Computed values

AuPt2S2Cl2 [#12] by r2SCAN+D4 -> total spin moment 0.00 μB per formula unit